Simulation summary

Within DFT (r2SCAN), HfTa$_2$N (#129) is found to have a conventional cell volume (8 atoms) of 120.6 Å³.
Within r2SCAN+rVV10, CsTbO2 (P63/mmc) is found to have a unit cell volume of 147.4 Å³ and a number of atoms in the cell of 8.
Within r2SCAN+rVV10, BaRhSb (P213) is found to have a cell volume V (Z = 4) of 344.5 Å³.
L10 AuCu (P4/mmm) was studied in DFT (r2SCAN), where its unit cell volume (2 atoms) equals 29.03 Å³.